DFT results

According to DFT-r2SCAN, Ir₂PtNiSi₄ (#38) has a unit cell volume (16 atoms) of 212.2 Å³.
According to DFT-r2SCAN, Ca3La3Pt4 (Amm2) has a unit-cell volume of 523.8 Å³ and a number of formula units Z of 2.
At the DFT-PBEsol level, Pt₆Zn₂PbSb₃ (#6) shows a volume of the conventional unit cell of 229.9 Å³ and a number of atoms in the cell of 12.
At the r²SCAN+rVV10 level, Mg₃ZnPo₄ (#215) shows a volume of the unit cell of 280.2 Å³, a number of formula units Z of 1 and a volume per atom of 35.03 Å³.